| formula | symmetry | system | functional | remark | result |
|---|---|---|---|---|---|
| strontium magnesium tetrafluoride | P21 | geometry optimized with r2SCAN | DD-r2SCANH with spin-orbit coupling | - | theoretical minimum direct energy gap 12.75 eV |
| Ba4 O1 Rb1 Sb3 | I4/mcm | absolute temperature 600 K | r2SCAN+rVV10 | - | phonon frequency below which 50% of the heat is carried 29 cm^-1; phonon frequency below which 90% of the heat is carried 103 cm^-1 |
| Hf3NiCu2Zn3 | P-62m | - | r²SCAN | - | reflectance at 450 nm 56 %; reflectance at 550 nm 58 %; reflectance at 633 nm 56 %; reflectance at 650 nm 56 % |
| K1 Se3 Si1 Tl1 | C2/m | (0 1 0) surface | r²SCAN | - | surface energy per unit area 0.13 J m-2 |
| Ga8 Ni3 Y3 | C2/m | - | r²SCAN | - | N(E_F) 0.36 per eV per atom |
| F8 H2 Ru1 Tl1 | C2/m | - | r2SCAN+rVV10 shifted to the HSE06 gap | - | theoretical absorption onset energy minus bandgap 0.11 eV; direct optical absorption onset E_onset at 10 μm⁻¹ 2.84 eV; linear absorption coefficient (direct transitions, 589 nm) 0.00 per μm; ideal PCE at 0.5 μm absorber thickness (direct transitions only) 6.9 % |
| Fe5Pt4 | I4/mmm | - | r2SCAN+DMFT at 600 K with a fixed double counting, paramagnetic | - | gap in the paramagnetic DMFT spectral function 0.0 eV; largest DMFT instantaneous local moment m_inst along the spin quantisation axis 2.64 μ_B; largest long-time local moment (z component, paramagnetic DMFT) 2.25 μ_B |
| Ca2 Pd5 Sn1 | I4mm | - | r²SCAN | - | unscreened Drude plasma frequency ħω_p 2.48 eV; lowest of the three principal unscreened plasma energies 1.65 eV; position of the lowest plasmon resonance 11.08 eV; quasi-static Q_LSPR (−ε_1/ε_2) at 633 nm 0.44; total solar absorptance of an opaque surface 42 %; T_lum (film thickness 10 nm) 31 % |
| PtPb | P63/mmc | neutral Pt vacancy | r2SCAN with the RPA's correction | - | RPA-corrected E_f(V_Pt) 0.97 eV |
| C6H14AgN4O12 | P-1 | +2% biaxial strain in the (001) plane | HSE06+D3(BJ) | doubtful: the average over energy may be far from the value at the Fermi level itself, and can even change the other way | D(E) averaged from about 0.4 eV below to about 0.4 eV above E_F 0.076 states/eV per atom |
| Ca2 Ga1 Rh3 Si4 | P-4m2 | - | r²SCAN | - | theoretical bandgap 0.00 eV |
| Sc2Te3 | C2/c | - | r2SCAN+rVV10 | - | K/G 1.47; speed of longitudinal sound waves 3.99 km s⁻¹; speed of sound (transverse waves) 2.38 km s⁻¹; mean sound speed 2.64 km s⁻¹; θ_D 254 K; minimum phonon thermal conductivity 0.51 W m-1 K-1 |
| Co3 Cr1 Zr2 | R-3m | - | r²SCAN | - | CIE 1976 lightness 82; a* coordinate in CIELAB color space 0.00; CIE b* 0.00; C*_ab 0.00 |
| antiferroelectric sodium cyanide | Pmmn | hole carriers | HSE06 + SOC | - | maximum PF/τ at 300 K 12 ×10¹⁰ W/(m K² s); maximum PF/τ at 600 K 27 ×10¹⁰ W/(m K² s); maximum PF/τ at 900 K 38 ×10¹⁰ W/(m K² s) |
| Cu5 Pd6 Sb1 | Cmmm | - | r²SCAN | - | bandgap calculated with spin–orbit coupling (SOC) 0.00 eV |
| Ba1 Ge3 Pd1 | I4mm | (1 0 1) surface, terminated by half a layer of Ba over Ge and Pd and, on the other side, terminated by half a layer of Ba over Ge and Ge | r²SCAN | - | surface energy γ̄ (mean of top and bottom surfaces) 0.85 J m-2; mean tensile surface stress averaged over in-plane directions 1.5 N/m |